At the r2SCAN+rVV10 level, PbHg2I3Cl3 in R3 shows a mean atomic volume of 32.2 Å³/atom. According to r2SCAN meta-GGA, Sr2CrO3 in Immm has a mean atomic volume of 14.8 Å³/atom.